Computed values

Within M06-SX, Cs₂CuMnCl₆ (I4/mmm) (remark: doubtful) is found to have a total magnetic moment per formula unit of 4.0 μB.
WFe3 (Pm-3m) was studied in rev-vdW-DF2 (remark: another spin order may be lower), where its total magnetic moment equals 1.75 μB per formula unit.
Within DFT-r2SCAN, V₁₀Ge₃Si₃ (Fmm2) is found to have a net magnetic moment per formula unit of 0.00 μB.
Zn₇O₆Cl₂ (P4̄m2) was studied in r²SCAN+rVV10, where its net magnetic moment equals 0.00 μB/formula unit.
C₁₂H₉N₂O₅PV (P2₁/m) was studied in r²SCAN+rVV10, where its total spin moment equals 0.00 μB/formula unit.
Pb₂FeReO₆ (I4/mmm) was studied in r²SCAN+U, where its magnetic moment equals 3.0 μB/formula unit.
Within DFT-PBEsol, Fe2NiSn (F-43m) (remark: another spin order may be lower) is found to have a magnetic moment per formula unit of 5.05 μB.
Cr₃Nb₂WN₆ (Cmmm) was studied in DFT-PBEsol (remark: another spin order may be lower), where its net moment equals 6.65 μB/formula unit.
Within SCAN, Co₂Ni₂SiGe (P3m1) (remark: another spin order may be lower) is found to have a net moment of 2.02 μB per formula unit.
Nb7B4C4 (Immm) was studied in DFT-PBE, where its total magnetic moment per formula unit equals 0.00 μB.
Ti₅Sb₂S₃ (R3̄m) was studied in DFT-PBE, where its total spin moment equals 0.00 μB/formula unit.
Within HSE06+D3, Zn₂P₂SeS₅ (P1̄) is found to have a magnetic moment per formula unit of 0.00 μB.
Sc₃InSe₆ (P3m1) was studied in r²SCAN+rVV10, where its net moment equals 0.00 μB per formula unit.
Bi2PtO6 (P42/mnm) was studied in r²SCAN+rVV10, where its net magnetic moment equals 0.00 μB/formula unit.
Within SCAN, ullmannite-type IrSbSe is found to have a total magnetic moment of 0.00 μB/formula unit.
Within DFT-r2SCAN, Ca₃Al₂As₄ (C2/c) is found to have a total magnetic moment of 0.00 μB per formula unit.
Tl2MnGeTe4 (I-42m) was studied in MS2, where its magnetic moment equals 0.00 μB per formula unit.
PbSO3 (R3m) was studied in DFT-r2SCAN, where its total magnetic moment equals 0.00 μB per formula unit.
Pd₂CdZn (I4/mmm) was studied in DFT-r2SCAN, where its magnetic moment per formula unit equals 0.00 μB.
CoPtZnO₄ (Imma) was studied in DFT-PBEsol (remark: another spin order may be lower), where its net magnetic moment equals 2.88 μB per formula unit.
Within r²SCAN+rVV10, TiTa2O7 (C2/c) is found to have a total magnetic moment of 0.00 μB per formula unit.
Within DFT-r2SCAN, W₃MoO₈ (P1) is found to have a net magnetic moment of 0.00 μB per formula unit.
CrTaNb₄N₆ (P3m1) was studied in DFT (LDA), where its total spin moment per formula unit equals 0.00 μB.
GeSiTe2 (R3m) was studied in DFT-r2SCAN, where its magnetic moment per formula unit equals 0.00 μB.